Calculated properties

Q: What does HSE06 give for cubic Cd<sub>3</sub>SiO<sub>5</sub> (P-43m, #215)?
A: The volume is 13.0 Å³ per atom.

Q: What does DD-r2SCANH with spin-orbit coupling give for zinc-blende AlAs (F-43m, #216)?
A: The excess of the least direct gap over the band gap by DD-r2SCANH is 0.86 eV.

Q: What does PET-OMAD-S (machine-learned potential) give for SnNiHf half-Heusler?
A: The shear modulus (Hill average) is 70.09 GPa, the Young's modulus (Hill average) is 176.7 GPa, the elastic constant C11 is 234.9 GPa, the elastic constant C12 is 66.86 GPa, the elastic constant C44 is 62.09 GPa and the Poisson's ratio (Hill average) is 0.260.
As measured, SnNiHf (F-43m) has a shear modulus of 65.9 GPa (half-Heusler, isotropic polycrystal, printed as c44, RUS), a Young's modulus of 161.1 GPa (half-Heusler, polycrystal, RUS) and a Poisson's ratio of 0.223 (half-Heusler, polycrystal, RUS).

Task: estimate the PBEsol result for MoVC2 (R-3m).
Answer: elastic Debye temperature 811.0 K

Task: estimate the PBE result for hexagonal W<sub>2</sub>TiCN<sub>2</sub> (P-6m2, #187).
Answer: density of states within about 0.2 eV of the Fermi level 0.249 states/eV per atom

Q: What does the Bethe-Salpeter equation (on r2SCAN's bands) give for tetragonal Cs<sub>2</sub>N<sub>3</sub>Br (I4/mmm, #139) (gap: G0W0)?
A: The binding energy of the lowest singlet exciton by the Bethe-Salpeter equation is 2.955 eV, the height of the first bright exciton above the lowest singlet is 2445 meV, the separation of the lowest singlet from the first that isn't dark is 2445 meV and the height of the lowest singlet exciton above the lowest triplet is 1054.1 meV.

Task: estimate the HSE06@PBE result for the (0001) surface of beta-Si3N4 (P63/m) (4.3 Å film).
Answer: surface electron affinity 3.99 eV
In experiments on Si3N4 (amorphous), the surface electron affinity is 2.1 eV.

Q: What does HSE06 give for Na5As2H (R3m)?
A: The calculated least direct gap is 1.05 eV.

Q: What does HSE06 give for chalcopyrite FeAgSe<sub>2</sub>?
A: The calculated least direct gap is 1.79 eV.

Task: estimate the r2SCAN+rVV10 result for ScNiSi (Pnma).
Answer: share of sunlight that a flat surface absorbs 49 %, plasmonic quality −ε1/ε2 at 633 nm 0.00 and reflectance at 633 nm 51 %

Task: estimate the r2SCAN result for tetragonal Co<sub>2</sub>NaGe<sub>2</sub> (I4/mmm, #139).
Answer: density 6.12 g/cm³, energy above competing phases 67 meV/atom, cohesive energy 3.72 eV/atom and states at Fermi level 0.40 per eV per atom

Task: estimate the LDA result for a two-dimensional structure of GeSb<sub>2</sub>Se<sub>2</sub>Te<sub>2</sub> (remark: doubtful).
Answer: ionization potential 6.09 eV